First-principles data

Task: estimate the DFT-LDA result for LaCoSb [I41md].
Answer: density of states within about 0.2 eV of the Fermi energy 1.038 states/eV per atom

Q: What does r2SCAN+rVV10 with HSE06 band edges give for an As<sub>i</sub> center in WZ InAs (under the most favorable growth conditions for the defect)?
A: The ΔE<sub>f</sub>(q = +1) with the Fermi energy at the VBM is 2.15 eV, the ΔE<sub>f</sub>(q = 0) with the Fermi energy at the VBM is 2.52 eV and the ΔE<sub>f</sub>(q = -1) with the Fermi energy at the VBM is 3.40 eV.

Task: estimate the r2SCAN meta-GGA result for ZrSnSb (zirconium tin antimonide) [Fddd, #70].
Answer: partial DOS of Zr 4d states at E<sub>F</sub> per eV and Zr atom 0.71, partial DOS of Sn 5s states at E<sub>F</sub> per eV and Sn atom 0.014, partial DOS of Sn 5p states at E<sub>F</sub> per eV and Sn atom 0.39, partial DOS of Sb 5s states at E<sub>F</sub> per eV and Sb atom 0.014 and partial DOS of Sb 5p states at E<sub>F</sub> per eV and Sb atom 0.25

Task: estimate the r2SCAN meta-GGA result for Li4RuH6 [R-3c] (at 300 K).
Answer: ω at 50% κ<sub>ph</sub> accumulation (100 nm grains) 85 cm^-1 and ω at 90% κ<sub>ph</sub> accumulation (100 nm grains) 159 cm^-1